First-principles data

crystal & symmetry & theory & remark & result & experimental value \\
\hline
CdSnSBr$_2$ & No. 63 & r2SCAN+rVV10 & - & energy above hull 0.0 meV/atom; cohesive energy 3.01 eV/atom; density 5.19 g/cm³; formation energy with spin-orbit coupling -0.835 eV/atom & CdSnSBr2 (orthorhombic): density = 5.227 g/cm³ (calculated from X-ray cell) \\
Eu$_2$GdUO$_6$ & No. 225 & r2SCAN+U & - & energy above hull 231 meV/atom; density 8.01 g/cm³ & - \\
ZnCoTe$_3$O$_8$ & No. 5 & r2SCAN+U & - & energy above hull 0.0 meV/atom; density 5.51 g/cm³; formation energy with spin-orbit coupling -1.300 eV/atom & - \\
Rb$_6$AuBr$_3$Cl$_2$ & No. 12 & r2SCAN+rVV10 & - & energy above hull 27 meV/atom; cohesive energy 3.09 eV/atom; density 3.68 g/cm³; formation energy with spin-orbit coupling -1.756 eV/atom & - \\
Sr2DyNbO6 & P21/c & r2SCAN & 4f levels left out & energy above hull 0.0 meV/atom; density 6.21 g/cm³ & - \\
Sr$_2$MnHfSe$_5$ & No. 36 & r2SCAN+rVV10 & - & energy above hull 29 meV/atom; cohesive energy 4.82 eV/atom; density 5.74 g/cm³; formation energy with spin-orbit coupling -1.752 eV/atom & - \\
Li2ZnN2H2 & Pbcn & r2SCAN & - & energy above hull 0.0 meV/atom; cohesive energy 3.19 eV/atom; density 3.06 g/cm³ & - \\
Cs$_2$CuAl$_3$F$_{12}$ & No. 166 & r2SCAN & - & energy above hull 36 meV/atom; cohesive energy 4.90 eV/atom; density 4.13 g/cm³ & - \\